DFT results

ZnAu2Cu in #123 by DFT (r2SCAN) => shear modulus 27.1 GPa, Young's modulus 76.7 GPa, Poisson ratio 0.41, density 14.4 g/cm³, hydrostatic bulk modulus 146 GPa, universal anisotropy index 5.4
In2Mg6Ac in #123 by DFT (r2SCAN) => absorption of a small sphere in water (400 to 700 nm) 11 μm²/μm³, absorption of a small sphere in water (700 to 1350 nm) 3.1 μm²/μm³
K2Cu2TeO6 in C2/m by r2SCAN+U => sizes of spin moments (with spin-orbit coupling, Cu) 0.68 μB
Pd3Au3Ag in P63/m by DFT (PBEsol) (remark: doubtful: the average over energy may be far from the value at the Fermi level itself, and can even change the other way) => density of states within about 0.4 eV of the Fermi level 0.780 states/eV per atom
Ba3Pt7In2 in R-3m by DFT (r2SCAN) => unscreened plasma energy of free electrons 3.36 eV, least unscreened plasma energy over polarisations 2.70 eV, lowest plasmon 10.82 eV, plasmonic quality −ε1/ε2 at 633 nm 0.10, sunlight absorbed by an opaque piece 42 %, daylight through a 10 nm film 26 %
HfTi2SiC4 in P3m1, (11-20) surface, 8.4 Å film by DFT (r2SCAN) => surface electron affinity 2.94 eV
Y2CS in #166 by DFT (r2SCAN) (remark: may be too low, without LO-TO splitting) => highest phonon frequency 545 cm-1
Zn3Hg3SeTe5 in #156, at 1.5 GPa by DFT (r2SCAN) => lattice constant a 4.366 Å, density 6.982 g/cm³, mean distance to the nearest neighbour 2.656 Å, mean distance from the Hg site to its 4 nearest neighbours 2.776 Å
amorphous Ge0.9Zn0.1O1.9 on GaN by r2SCAN with hybrid band edges (remark: a learned potential made the glass; this method failed a lab check: barrier for electrons) => electron barrier 0.995 eV
KFe(NO3)(PO4) in P-1 by r2SCAN+U => hole mass (at 3° from b) 2.2 m_e, hole mass (at 2° from a) 19 m_e
Au4AtCl3 in #35 by r2SCAN+rVV10 shifted to the HSE06 gap => refractive index at 589 nm (along a) 2.70, refractive index at 589 nm (along b) 2.67, refractive index at 589 nm (along c) 2.52
GaHg2CuSe4 in #121 by r2SCAN+rVV10 => quadrupole coupling size (Ga) 6.09 MHz, highest NQR line (Ga) 3.05 MHz, field gradient Vzz (Se) 11.4 ×10²¹ V/m², field gradient's asymmetry (Se) 0.53
La8As4PSe3 in #166 by r2SCAN+rVV10 => mean Bader charge (La) 1.64 e, mean Bader charge (As) -1.75 e, mean Bader charge (P) -1.81 e, mean Bader charge (Se) -1.42 e
ordered YSi1.5Ge1.5 in #12, 2 + 2 superlattice by AM05 => density of states within about 0.4 eV of the Fermi level 0.354 states/eV per atom
Ir4FeY2B4 in #69 by DFT (r2SCAN) => unscreened plasma energy of free electrons 2.85 eV, least unscreened plasma energy over polarisations 2.72 eV, lowest plasmon 18.53 eV, sunlight absorbed by an opaque piece 49 %, daylight through a 10 nm film 22 %, width of hyperbolic range 0.00 eV
PbHg3S2Se2 in #35 by DFT (r2SCAN) => volume 28.8 Å³/atom
rutile stannic oxide, vacancy–vacancy complex (V(Sn)–V(O)) by hybrid DFT (HSE06) (remark: v_O–v_Sn can rearrange into a lower defect; v_Sn(0) can rearrange into a lower defect; the host may rearrange around v_Sn(0); v_Sn can rearrange into a lower defect) => binding energy (positive if they attract) (between neutral defects) 4.15 eV
AuAs4 in #14 by DFT (r2SCAN) => reflectance (450 nm) 44 %, reflectance (550 nm) 43 %, reflectance (633 nm) 45 %, reflectance (650 nm) 45 %
PuU2Cs2Te6 in #12 by r2SCAN+rVV10 => magnetisation 0.24 T
Ga3Ni2La3 in #12 by DFT (r2SCAN) => electrons per atom (filled shells, La 5d) 2.2, band centre from the Fermi level (filled shells, La 5d) -2.22 eV, electrons per atom (filled shells, La 4f) 0.2, band centre from the Fermi level (filled shells, La 4f) -1.44 eV, electrons per atom (filled shells, Ni 3d) 8.8, band centre from the Fermi level (filled shells, Ni 3d) -2.18 eV
La6PdZn5 in Cmmm by DFT (r2SCAN) => elastic constant (C11) 89.7 GPa, elastic constant (C12) 28.9 GPa, elastic constant (C13) 41.1 GPa, elastic constant (C22) 90.7 GPa, elastic constant (C23) 40.3 GPa, elastic constant (C33) 77.4 GPa
ordered W0.375Mo0.625 in #38 by DFT (r2SCAN) => formation energy 0.00 eV/atom
tungsten(VI) oxytetrachloride (WOCl4) in #79 by r2SCAN+rVV10 => gap slope with pressure -14.3 meV/GPa, computed gap slope with log volume 0.20 eV, computed least direct gap slope with log volume 1.41 eV, hydrostatic bulk modulus 13.7 GPa
Sn8TlLi6Br24 in #5 by HSEsol => volume 31.3 Å³/atom